Simulation summary

With DFT (r2SCAN), we obtain for TlIO4 in I41/a an E_hull of 140 meV/atom, a cohesive energy (E_coh) of 2.81 eV per atom, a ρ_calc of 5.93 g/cc and a formation energy E_f calculated with spin–orbit coupling (SOC) of -0.318 eV per atom.
With DFT (r2SCAN), we obtain for the (01-12) surface of PdScO2 in R-3m an E_surf of 0.88 J m⁻².
With DFT (r2SCAN), we obtain for intermetallic Mg2Zr in C2/m a phonon-limited resistivity at 300 K along the most conductive direction (r2SCAN, with any spin-orbit correction) of 33.22 μΩ cm.
Calculations on TlBiTe2 (10-14)/BaSnO3 (100) with r2SCAN+rVV10 yield a work per unit area to separate the interface into two free surfaces of 0.691 J m⁻², a shortest interatomic distance across the interface of 2.42 angstrom and a dipole potential step across the interface of 0.0585 eV.
Calculations on RbLaS2 (10-14) on a TiNiSn (110) substrate with r2SCAN+rVV10 with HSE06 band edges yield a VBO (film − the substrate) of -2.13 eV and a CBO (film − the substrate) of 0.700 eV.
With DFT (r2SCAN), we obtain for Na3Y(CO3)3 in Ama2 an elastic tensor component C44 of 32.8 GPa, an elastic tensor component C55 of 30.1 GPa and an elastic tensor component C66 of 30.6 GPa.
With DFT (r2SCAN), we obtain for a-Co53B26Fe21 (remark: a learned potential made the glass) a density d of 7.92 g/cc.
With DFT (r2SCAN), we obtain for Y2Ge2O7 in P43212 a combined compliance S11 + S12 (0 K) of 3.32 1/TPa, a s13(0 K) of -0.99 1/TPa and a s33(0 K) of 4.25 1/TPa.
Calculations on Sr5Bi3O in I4/mcm with DFT (r2SCAN) yield a ρ_calc of 5.92 g/cc, an energy above the lowest-energy combination of other phases of 13 meV/atom and a cohesive energy (E_coh) of 3.62 eV per atom.
With hybrid DFT (HSE06), we obtain for arsenopyrite-type RuSbTe in P21/c a calculated band-gap energy of 1.07 eV. In the lab, it shows a band gap of 0.5 eV.
Calculations on ZnP (zinc phosphide) in P-1 (at 300 K) with DFT (r2SCAN) yield a median velocity of phonons carrying heat along the worst-conducting direction of 1.5 km/s and a median phonon scattering time for heat-carrying modes in the direction of poorest heat conduction of 13 ps.
With DFT (r2SCAN), we obtain for U2Ti3Si4 (uranium titanium silicide) in P21/c a net magnetization of 0.05 μ_B/atom.
Calculations on n-type carriers in Ba2Bi2O5 (barium bismuth oxide) in P21/c with r2SCAN+SOC yield an absolute Seebeck coefficient S(T = 600 K) at doping level N = 1e+18 cm⁻³ of -528 μV/K, an absolute Seebeck coefficient S(T = 600 K) at doping level N = 1e+19 cm⁻³ of -332 μV/K, an absolute Seebeck coefficient S(T = 600 K) at doping level N = 1e+20 cm⁻³ of -152 μV/K and an absolute Seebeck coefficient S(T = 600 K) at doping level N = 1e+21 cm⁻³ of -39 μV/K.
With DFT (r2SCAN), we obtain for intermetallic Hf2Pd9Pt in P4/mmm an unscreened Drude plasma energy of 3.56 eV, a minimum Drude plasma frequency over polarization directions of 2.15 eV, a lowest bulk plasmon energy of 9.27 eV, a total solar absorptance of an opaque surface of 42 %, a T_vis of a 10 nm film of 15 % and a width of the hyperbolic region of 0.00 eV.
With r2SCAN+rVV10 with HSE06 band edges, we obtain for BeSe (110) on a cubic HfO2 (110) substrate a VBO (film − the substrate) of 3.30 eV and a CBO (film − the substrate) of 1.20 eV.
With WC, we obtain for RuGa in Immm a N(E) within ~0.2 eV of EF of 0.746 states/eV per atom and a ⟨vF⟩ of 4.247 10⁵ m/s.